First-principles data

With r²SCAN+rVV10, we obtain for SrMgSbBr [No. 166] an ab-plane hole mass of 0.68 mₑ and a hole eff. mass (c direction) of 44 mₑ.
With r²SCAN, we obtain for titanium iron nickel antimonide (Ti2FeNiSb2) [No. 160] a frequency of the highest phonon mode of 340 1/cm, a frequency of the uppermost LO branch as q → 0 of 338 1/cm, a first moment of the normalized phonon density of states of 208 1/cm, a Debye temperature θ_D from the average phonon frequency of 399 K, a max. phononic bandgap width of 20 1/cm and a vibrational energy at 0 K of 38.7 meV/atom.